Simulation summary

Within rVV10, C5H4N2Se2 [P2_1/m] is found to have a unit cell volume of 312.5 Å³ and a number of atoms in the cell of 26.